r2SCAN+rVV10 predicts that molybdenum dibromide dioxide (MoO₂Br₂) [Pmm2, #25] has an energy above hull (E_hull) of 33 meV atom⁻¹, a cohesive energy of 4.32 eV per atom and a ρ of 3.84 g/cm³. r2SCAN+rVV10 gives C12H12N6O8 [P21/c] an energy above hull (E_hull) of 236 meV atom⁻¹, a cohesive energy of 4.95 eV per atom and a ρ of 1.75 g/cm³. r2SCAN+rVV10 predicts that Cu1 La2 Rb1 S1 Se3 [Cmcm, #63] has an energy above hull (E_hull) of 19 meV atom⁻¹, a cohesive energy of 4.93 eV per atom and a ρ of 5.11 g/cm³. r2SCAN+U predicts that Ir1 Li4 Mn1 O6 [C2, #5] has an energy above hull (E_hull) of 21 meV atom⁻¹, a ρ of 5.89 g/cm³ and a formation enthalpy with spin-orbit coupling of -1.904 eV per atom. r2SCAN+U+rVV10 predicts that I6 U1 V1 [C2/m, #12] has an energy above hull (E_hull) of 3 meV atom⁻¹, a ρ of 5.39 g/cm³ and a formation enthalpy with spin-orbit coupling of -0.932 eV per atom. DFT (r2SCAN) predicts that Ca1 Mn1 O1 S1 [Cmc2₁, #36] has an energy above hull (E_hull) of 0.0 meV atom⁻¹, a cohesive energy of 4.98 eV per atom and a ρ of 3.28 g/cm³. r2SCAN+rVV10 gives Br6 Mg1 Sr2 [P2₁/c, #14] an energy above hull (E_hull) of 0.0 meV atom⁻¹, a cohesive energy of 3.81 eV per atom and a ρ of 4.26 g/cm³. r2SCAN+rVV10 gives Ag1 Br3 K1 Li1 [P2₁/m, #11] an energy above hull (E_hull) of 28 meV atom⁻¹, a cohesive energy of 3.05 eV per atom and a ρ of 4.02 g/cm³. DFT (r2SCAN) gives Ba3 Ca1 F8 [I4/mmm, #139] an energy above hull (E_hull) of 38 meV atom⁻¹, a cohesive energy of 5.43 eV per atom and a ρ of 4.62 g/cm³. r2SCAN+rVV10 gives C6H17GeN3S3 [P-1] an energy above hull (E_hull) of 87 meV atom⁻¹, a cohesive energy of 4.01 eV per atom and a ρ of 1.74 g/cm³. r2SCAN+rVV10 gives C16H16BrNO5 [P21] an energy above hull (E_hull) of 293 meV atom⁻¹, a cohesive energy of 4.87 eV per atom and a ρ of 1.72 g/cm³. r2SCAN+U predicts that Zn2Mn(PO4)2 [P-1] has an energy above hull (E_hull) of 20 meV atom⁻¹ and a ρ of 4.20 g/cm³.